Calculated properties

Within DFT (r2SCAN), NaSr3Ta4O12 [Im-3] is found to have a unit cell volume (Z = 2) of 515.6 Å³.
Within PET-OMat-S (machine-learned potential), ThCo2 [P6/mmm] is found to have a unit cell volume of 53.58 Å³ and a number of atoms in the cell of 3.
Within DFT (r2SCAN), ZnGeF6 [R-3] is found to have a volume of the conventional unit cell (hexagonal axes, 24 atoms) of 282.7 Å³.
Xe [P6_3/mmc] was studied in DFT (LDA), where its unit-cell volume equals 99.35 Å³ and its number of atoms in the cell equals 2.
Within optPBE-vdW, ordered W0.75Mo0.25S0.5Se1.5 [P3m1] is found to have a conventional cell volume (12 atoms) of 251.8 Å³.
CaMgAg2Au3 [C2] was studied in hybrid DFT (HSE06), where its cell volume V (14 atoms) equals 278.1 Å³ and its volume per atom equals 19.86 Å³.
GdCoPbSi2 [Aem2] was studied in DFT (PBEsol), where its unit cell volume equals 370.8 Å³ and its number of formula units Z equals 4.
Within DFT (PBE), Sr6SnPbO2 [Fm-3m] is found to have a cell volume of 1117 Å³ and a number of formula units Z of 4.
Within DFT (PBEsol), BaSbBr [Fdd2] is found to have a unit cell volume (Z = 8) of 904.4 Å³.
Within PET-MAD-S 1.6 (machine-learned potential), CaAg3Ga2 [Cmmm] is found to have a cell volume V (12 atoms) of 233.4 Å³ and a volume per atom of 19.45 Å³.
CaLaGdCu6 [P63/mmc] was studied in DFT (r2SCAN), where its unit-cell volume (18 atoms) equals 350.0 Å³ and its volume per atom equals 19.44 Å³.
RbCuTe [P4/nmm] was studied in DFT (PBE), where its volume of the conventional unit cell equals 181.4 Å³ and its number of atoms in the cell equals 6.
SrPd2Tl2 [I4/mmm] was studied in DFT (PBEsol), where its unit-cell volume (10 atoms) equals 245.6 Å³.
Within AM05, Ca6HfO8 [Fm-3m] is found to have a unit cell volume of 859.7 Å³ and a number of formula units Z of 4.
Within r2SCAN+D3(BJ)+SOC, AgSn4 [Ccce] is found to have a conventional cell volume (20 atoms) of 503.2 Å³.
Within MACE-MPA-0 (a learned potential that was trained on PBE), at its own relaxed structure and not DFT's, B4C [Cm] is found to have a cell volume of 219.3 Å³ and a number of atoms in the cell of 30.
Within DFT (PBEsol), MoCo3Al2 [P4/mmm] is found to have a cell volume (Z = 1) of 69.83 Å³.
Within DFT (r2SCAN), LaIrGa [I4_1md] is found to have a unit cell volume of 270.2 Å³ and a number of formula units Z of 4.
Within r2SCAN+D4, RbMg4Sb3 [R-3m] is found to have a unit cell volume (hexagonal axes, 24 atoms) of 747.3 Å³ and a volume per atom of 31.14 Å³.
Nb [Im-3m] was studied in PET-OMAD-S (machine-learned potential), where its volume of the conventional unit cell (2 atoms) equals 35.08 Å³.
InSbS4 [Cmmm] was studied in DFT (PBEsol), where its cell volume V (12 atoms) equals 280.8 Å³.
Within DFT (r2SCAN), LaAg6Ga2 [P4/mmm] is found to have a volume of the conventional unit cell of 174.9 Å³ and a number of atoms in the cell of 9.
Sn2BiSb3Te8 [Pm] was studied in rev-vdW-DF2, where its unit cell volume equals 462.6 Å³ and its number of formula units Z equals 1.
Within hybrid DFT (HSE06), Nb5CoRu5Pt [Imm2] is found to have a volume of the conventional unit cell of 361.7 Å³, a number of formula units Z of 2 and a volume per atom of 15.07 Å³.